DFT results

Cs₄KCuO₃ [Immm] / DFT-r2SCAN / conventional cell volume: 508.0 Å³ / number of formula units Z: 2